First-principles data

We ran r2SCAN+U on NbW3P6O24 (space group No. 1) and found that its magnetisation μ_0M is 0.12 T.
When NpPb2Li3Se6 (space group No. 12) is calculated with r2SCAN+rVV10, the avg. Bader vol. (Li) is 4.1 Å^3, the avg. Bader vol. (Pb) is 23.8 Å^3, the avg. Bader vol. (Np) is 20.1 Å^3 and the avg. Bader vol. (Se) is 34.4 Å^3.
When CoBi3O6 (space group No. 36) is calculated with HSE06, the calculated band gap E_g is 2.50 eV.
We ran PBEsol on SnZrPb2O6 (space group No. 25) (biaxially strained by +1% in the (001) plane) and found that its E(ε) − E(0) is 2.351 meV per atom and its mean biaxial stress (tension positive) is 2.635 GPa.
We ran r2SCAN on GaIn2Zn2Ge (space group No. 1) and found that its average volume per atom is 19.9 Å3/atom.
We ran r2SCAN shifted to the HSE06 gap + SOC on ordered Rb0.6Na0.4I0.6Cl0.4 (space group No. 139) and found that its n(0) is 1.66, its electronic contribution to the dielectric constant is 2.74, its n(589 nm) is 1.69, its optical birefringence (λ → ∞) is 0.006, its 589 nm birefringence is 0.006 and its Abbe coefficient is 28.
When Sc2VAl3 (space group R-3m) is calculated with r2SCAN, the density of electronic states at ε_F is 0.52 per eV per atom.
When AlCsBr4 (space group No. 62) is calculated with r2SCAN+rVV10 shifted to the HSE06 gap, the n (E ∥ a, λ = 589 nm) is 1.74, the refractive index n_b at 589 nm is 1.73 and the real part of the refractive index for E ∥ c at 589 nm is 1.73.
When Cu2Te3 (space group C2/m) is calculated with rev-vdW-DF2, the calculated band gap E_g is 0.00 eV.
When Cu2EuSrSe2F2 (space group No. 99) is calculated with HSE06, the calculated direct band gap is 2.17 eV.
When In2CuCoNi2 (space group No. 156) (biaxially strained by -1.5% in the (0001) plane) is calculated with PBEsol+DMFT, the largest lasting magnetic moment of any d shell in the paramagnetic regime is 0.497 Bohr magnetons, the maximum instantaneous local moment of a d shell is 1.439 Bohr magnetons and the mass enhancement factor is 1.630.
When a (0001)-oriented ordered Hf0.25Zr0.75N surface (space group No. 166) (half a layer of Zr termination above N, Zr and N) is calculated with r2SCAN, the surface energy γ is 2.92 J m⁻².